LaTi2Fe9 [No. 166]; r²SCAN; ρλ along the worst axis 27.5 ×10⁻¹⁶ Ω m²; spin polarization of the current 29 %
Hf4AgAu [No. 123]; r²SCAN; ρλ along the worst axis 31.1 ×10⁻¹⁶ Ω m²
La5AuZn4 [P4/mmm]; r²SCAN; ρλ along the worst axis 21.6 ×10⁻¹⁶ Ω m²; spin polarization of the current 1 %
MgPdInSn [P3m1]; r²SCAN; ρλ along the worst axis 18.0 ×10⁻¹⁶ Ω m²
RhInGa3 [P1]; r²SCAN; ρλ along the worst axis 37.2 ×10⁻¹⁶ Ω m²
Pd5Cu2Te [No. 139]; r²SCAN; ρλ along the worst axis 26.7 ×10⁻¹⁶ Ω m²
Zr12ZnAl3 [No. 123]; r²SCAN; ρλ along the worst axis 16.4 ×10⁻¹⁶ Ω m²
HfIr4Zn2Sn [No. 123]; r²SCAN; ρλ along the worst axis 29.1 ×10⁻¹⁶ Ω m²
ThCr2Si2-type LaCo2P2; r²SCAN; ρλ along the worst axis 29.1 ×10⁻¹⁶ Ω m²
FeRu2Ir [No. 62]; r²SCAN; ρλ along the worst axis 17.7 ×10⁻¹⁶ Ω m²
Ca3Ni2Sn4 [No. 12]; r²SCAN; ρλ along the worst axis 54.6 ×10⁻¹⁶ Ω m²
Pd5S2 [No. 15]; r²SCAN; ρλ along the worst axis 29.2 ×10⁻¹⁶ Ω m²
TiNiAl2 [No. 123]; r²SCAN; ρλ along the worst axis 25.7 ×10⁻¹⁶ Ω m²
LaIr2Ga2 [No. 129]; r²SCAN; ρλ along the worst axis 29.3 ×10⁻¹⁶ Ω m²